Computed values

Co6Ni2Si3Ge (space group Pm) was studied in DFT-LDA (remark: another spin order may be lower), where its magnetic moment per formula unit equals 2.66 μB.
Within r2SCAN+rVV10, AcAgSb2 (space group P4/nmm) is found to have a magnetic moment per formula unit of 0.00 μB.
Within r2SCAN+U, CrMnO4Zn (space group C2/c) is found to have a magnetic moment per formula unit of 0.00 μB.
MgNi5O8 (space group F-43m) was studied in PBE+U (remark: another spin order may be lower), where its magnetic moment per formula unit equals 2.00 μB.
Within r2SCAN+U, Mn4O5Zn (space group I-4) is found to have a magnetic moment per formula unit of 0.00 μB.
Mn2PtPdNi2 (space group P4/mmm) was studied in r2SCAN meta-GGA (remark: another spin order may be lower), where its magnetic moment per formula unit equals 10.08 μB.
Within rev-vdW-DF2, SeTe2Zr (space group P21/m) is found to have a magnetic moment per formula unit of 0.00 μB.
CuFeTi2 (space group P4/mmm) was studied in r2SCAN meta-GGA, where its magnetic moment per formula unit equals 0.25 μB.
SnSb2Se3S (space group R3m) was studied in r2SCAN+rVV10, where its magnetic moment per formula unit equals 0.00 μB.
InNi4 (space group Imma) was studied in TASK (remark: another spin order may be lower), where its magnetic moment per formula unit equals 1.58 μB.
C4CuSc3 (space group Immm) was studied in r2SCAN meta-GGA, where its magnetic moment per formula unit equals 0.00 μB.
Within r2SCAN meta-GGA, RbW18Mo8Bi4 (space group P4/mmm) is found to have a magnetic moment per formula unit of 0.00 μB.
Within r2SCAN+rVV10, HgPd2Te3 (space group P-3m1) is found to have a magnetic moment per formula unit of 0.00 μB.
Within r2SCAN+U, Br4Cl2Cs2Pu (space group C2/m) is found to have a magnetic moment per formula unit of 0.00 μB.
Within DFT-LDA, B4In2Mn3V (space group Cm) (remark: another spin order may be lower) is found to have a magnetic moment per formula unit of 1.11 μB.
Within r2SCANh, PbTi8Si15O48 (space group P1) is found to have a magnetic moment per formula unit of 0.00 μB.
CuMn5Pt6 (space group C2/m) was studied in HSEsol (remark: not the ground state), where its magnetic moment per formula unit equals 23.22 μB.
FeO4Si (space group Cmcm) was studied in r2SCAN+U, where its magnetic moment per formula unit equals 4.00 μB.
MoSiTa2 (space group P42/nbc) was studied in r2SCAN meta-GGA, where its magnetic moment per formula unit equals 0.00 μB.
Sb2SiTe4 (space group R-3m) was studied in r2SCAN meta-GGA, where its magnetic moment per formula unit equals 0.00 μB.
O9Sr2V3 (space group Cc) was studied in r2SCAN+U+rVV10, where its magnetic moment per formula unit equals 0.00 μB.
Within r2SCAN meta-GGA, AlInP2 (space group P-4m2) is found to have a magnetic moment per formula unit of 0.00 μB.
Within r2SCAN+rVV10, Hf15N29Sc13 (space group P1) is found to have a magnetic moment per formula unit of 0.00 μB.
FeO6PbSnTa (space group F-43m) was studied in DFT (PBE) (remark: not the ground state), where its magnetic moment per formula unit equals 4.98 μB.